DFT results

r2SCAN run on MnFeRhGa (P-4m2, tetragonal) finished: net magnetization = 0.48 T, spin polarization P at the Fermi energy = -59 %
r2SCAN+U run on Mn₉Fe₄O₂₄ (Cm, monoclinic) finished: net magnetization = 0.48 T